Hf<sub>2</sub>FeSrN<sub>4</sub> (space group #63) was studied in HSE06, where its calculated band gap equals 0.50 eV.
The neutral point defect V<sub>Y</sub> (3-fold site) in Y<sub>8</sub>CTe<sub>3</sub>S<sub>3</sub> (space group #166) (30-atom supercell, referenced to the pure elements) was studied in HSE06 (remark: doubtful: it includes the strain energy of another functional's geometry), where its formation energy equals 1.81 eV.
Within r2SCAN, DyGa2Ni (space group Cmcm) is found to have an absorption of a small sphere in water (400 to 700 nm) of 17 μm²/μm³ and an absorption of a small sphere in water (700 to 1350 nm) of 4.9 μm²/μm³.
Within LDA, GaInNSb (space group #156) is found to have a volume of 20.8 Å³/atom.